{"formula": "K2Hg2Bi", "sg": "Immm", "xc": "r2SCAN+rVV10", "volume of the conventional unit cell [Å³]": 333.9, "number of formula units Z": 2, "volume per atom [Å³]": 33.39}
{"formula": "GaAlN2", "sg": "Pca2_1, #29", "xc": "PET-MAD-S 1.6 (machine-learned potential)", "volume of the conventional unit cell [Å³]": 174.3, "number of atoms in the cell": 16}
{"formula": "Al2Sn4O11", "sg": "P-1", "xc": "rVV10", "volume of the conventional unit cell [Å³]": 221.7, "number of atoms in the cell": 17}
{"formula": "Cu2AuSn", "sg": "Fm-3m, #225", "xc": "WC", "volume of the conventional unit cell [Å³]": 248.1, "number of atoms in the cell": 16, "volume per atom [Å³]": 15.51}
{"formula": "Mg2Cd3AuCu2", "sg": "C222, #21", "xc": "PBEsol", "volume of the conventional unit cell (Z = 2) [Å³]": 270.3, "volume per atom [Å³]": 16.89}
{"formula": "LiCaNi2As2", "sg": "P-3m1", "xc": "r2SCAN", "volume of the conventional unit cell (Z = 1) [Å³]": 94.50, "volume per atom [Å³]": 15.75}
{"formula": "lutetium niobate", "sg": "Cmmm, #65", "xc": "PBE", "volume of the conventional unit cell (Z = 2) [Å³]": 156.5}
{"formula": "β-bismuth arsenate", "xc": "WC", "volume of the conventional unit cell [Å³]": 309.8, "number of atoms in the cell": 24}
{"formula": "Ni4SbAs3", "sg": "P-6m2, #187", "xc": "r2SCAN", "volume of the conventional unit cell (8 atoms) [Å³]": 119.1}
{"formula": "Pt3Cd3Pb2", "sg": "Pmm2, #25", "xc": "PBEsol", "volume of the conventional unit cell [Å³]": 162.0, "number of atoms in the cell": 8}
{"formula": "CdSc2SeTe3", "sg": "P1, #1", "xc": "PET-OMat-S (machine-learned potential)", "volume of the conventional unit cell (7 atoms) [Å³]": 253.8, "volume per atom [Å³]": 36.26}
{"formula": "LaMgBi", "sg": "P4/nmm, #129", "xc": "r2SCAN+rVV10", "volume of the conventional unit cell (Z = 2) [Å³]": 183.0}